[r2SCAN meta-GGA] La2H4S (space group R-3m): absolute value of the nuclear quadrupole coupling constant of sulfur = 0.332 MHz, S NQR frequency ν_NQR (highest line) = 0.166 MHz
[r2SCAN meta-GGA] In₃Ti₂Hf₃ (space group P6₃/mcm, No. 193): absolute value of the nuclear quadrupole coupling constant of titanium = 18.0 MHz, Ti NQR frequency ν_NQR (highest line) = 3.85 MHz, main component Vzz of the EFG tensor at In = 10.6 ×10²¹ V/m², (Vxx − Vyy)/Vzz at the In site = 0.20, absolute value of the nuclear quadrupole coupling constant of indium = 198 MHz, In NQR frequency ν_NQR (highest line) = 33.0 MHz
[r2SCAN+U] NpGaRb₂Br₆ (space group P2₁/c, No. 14): absolute value of the nuclear quadrupole coupling constant of gallium = 2.53 MHz, Ga NQR frequency ν_NQR (highest line) = 1.41 MHz
[r2SCAN meta-GGA] Ru₂BaO₆ (space group Pbam, No. 55): absolute value of the nuclear quadrupole coupling constant of ruthenium = 28.0 MHz, Ru NQR frequency ν_NQR (highest line) = 7.72 MHz
[r2SCAN meta-GGA] Ni9Ga2S2 (space group I-4m2): absolute value of the nuclear quadrupole coupling constant of sulfur = 3.39 MHz, S NQR frequency ν_NQR (highest line) = 1.90 MHz
[r2SCAN meta-GGA] Mn₅Sc₂B₄ (space group Fmmm, No. 69): absolute value of the nuclear quadrupole coupling constant of boron = 1.12 MHz, B NQR frequency ν_NQR (highest line) = 0.629 MHz
[r2SCAN meta-GGA] Ru₃Ti₂Sc (space group P4/mmm, No. 123): absolute value of the nuclear quadrupole coupling constant of titanium = 0.356 MHz, Ti NQR frequency ν_NQR (highest line) = 0.076 MHz
[r2SCAN meta-GGA] behierite (tantalum borate): absolute value of the nuclear quadrupole coupling constant of boron = 0.052 MHz, B NQR frequency ν_NQR (highest line) = 0.026 MHz, main component Vzz of the EFG tensor at O = -6.58 ×10²¹ V/m², (Vxx − Vyy)/Vzz at the O site = 0.96, absolute value of the nuclear quadrupole coupling constant of oxygen = 4.07 MHz, O NQR frequency ν_NQR (highest line) = 1.09 MHz
[r2SCAN+U+rVV10] C₂H₁₈CoN₂O₁₂S₂ (space group P1̄, No. 2): absolute value of the nuclear quadrupole coupling constant of cobalt = 93.0 MHz, Co NQR frequency ν_NQR (highest line) = 18.3 MHz, main component Vzz of the EFG tensor at C = 3.46 ×10²¹ V/m², (Vxx − Vyy)/Vzz at the C site = 0.37, main component Vzz of the EFG tensor at S = 1.10 ×10²¹ V/m², (Vxx − Vyy)/Vzz at the S site = 0.60
[r2SCAN meta-GGA] Zr₄SbAs₂P (space group P6̄m2, No. 187): absolute value of the nuclear quadrupole coupling constant of arsenic = 15.7 MHz, As NQR frequency ν_NQR (highest line) = 7.85 MHz, main component Vzz of the EFG tensor at P = -0.80 ×10²¹ V/m², (Vxx − Vyy)/Vzz at the P site = 0.00
[r2SCAN meta-GGA] Co₂VB₄ (space group Immm, No. 71): absolute value of the nuclear quadrupole coupling constant of cobalt = 12.8 MHz, Co NQR frequency ν_NQR (highest line) = 2.70 MHz
[r2SCAN meta-GGA] Co₂Nb₂Mg (space group P4/mbm, No. 127): absolute value of the nuclear quadrupole coupling constant of niobium = 46.9 MHz, Nb NQR frequency ν_NQR (highest line) = 7.58 MHz, main component Vzz of the EFG tensor at Co = 4.20 ×10²¹ V/m², (Vxx − Vyy)/Vzz at the Co site = 0.37, absolute value of the nuclear quadrupole coupling constant of cobalt = 42.7 MHz, Co NQR frequency ν_NQR (highest line) = 9.02 MHz
[r2SCAN+rVV10] BaLaAuTe2Se (space group Cmcm): absolute value of the nuclear quadrupole coupling constant of lanthanum = 18.2 MHz, La NQR frequency ν_NQR (highest line) = 3.86 MHz, main component Vzz of the EFG tensor at Te = 28.3 ×10²¹ V/m², (Vxx − Vyy)/Vzz at the Te site = 0.06, main component Vzz of the EFG tensor at Se = 16.0 ×10²¹ V/m², (Vxx − Vyy)/Vzz at the Se site = 1
[r2SCAN+rVV10] zinc tetracyanoborate (space group P3̄m1, No. 164): absolute value of the nuclear quadrupole coupling constant of boron = 0.172 MHz, B NQR frequency ν_NQR (highest line) = 0.086 MHz
[r2SCAN meta-GGA] TaTiSc₂N₄ (space group P2/m, No. 10): absolute value of the nuclear quadrupole coupling constant of tantalum = 293 MHz, Ta NQR frequency ν_NQR (highest line) = 57.4 MHz
[r2SCAN+rVV10] C₆H₈F₅NS (space group P1̄, No. 2): absolute value of the nuclear quadrupole coupling constant of sulfur = 24.7 MHz, S NQR frequency ν_NQR (highest line) = 12.4 MHz